DFT results

We ran r²SCAN on rhombohedral copper antimonide Cu2Sb3 (space group R-3c) and found that its nearest neighbours (Cu–Cu) is 2.57 Å and its nearest neighbours (Cu–Sb) is 2.62 Å. We ran r²SCAN on tetragonal niobium phosphide Nb4P5 (space group I4/m) ((001)-plane biaxial strain: +0.5%) and found that its volume is 17 Å³/atom. When tetragonal AgIn5Se8 (001) deposited on cubic SrZrO3 (100) is calculated with r2SCAN+rVV10, the work of separation is 0.606 J/m², the shortest distance across is 2.20 Å and the interface dipole is -0.135 eV. When RbNaZn2P2 (space group P-3m1) is calculated with r²SCAN, the electron density of states mass is 0.60 m_e, the effective density of conduction states at 300 K is 1.2e+19 per cm³, the distance to the next conduction band is 0.82 eV, the hole mass is 0.46 m_e, the hole density of states mass is 1.3 m_e and the effective density of valence states at 300 K is 3.7e+19 per cm³. We ran r²SCAN on monoclinic barium tantalum fluoride BaTaF7 (space group P21/m) and found that its field gradient Vzz (Ba) is 3.22 ×10²¹ V/m², its field gradient's asymmetry (Ba) is 0.81, its quadrupole coupling size (Ba) is 18.4 MHz, its highest NQR line (Ba) is 10.2 MHz, its field gradient Vzz (Ta) is -8.23 ×10²¹ V/m² and its field gradient's asymmetry (Ta) is 0.26. When hexagonal promethium selenide PmSe (space group P63/mmc) is calculated with r2SCAN+rVV10 (remark: 4f moments left out), the net magnetic moment is 0.0 μB/atom. When Pd2Au4Bi3 (space group C2/m) is calculated with r²SCAN, the electrons per atom (filled shells, Pd 4d) is 9.4, the band centre from the Fermi level (filled shells, Pd 4d) is -2.69 eV, the electrons per atom (filled shells, Au 5d) is 9.7, the band centre from the Fermi level (filled shells, Au 5d) is -4.63 eV, the electrons per atom (filled shells, Bi 6s) is 1.9 and the band centre from the Fermi level (filled shells, Bi 6s) is -11.12 eV. When orthorhombic lanthanum nickel germanide LaNiGe2 (space group Cmcm) is calculated with r²SCAN, the mean Bader basin volume (La) is 21.6 Å³, the mean Bader basin volume (Ni) is 14.5 Å³ and the mean Bader basin volume (Ge) is 20.6 Å³.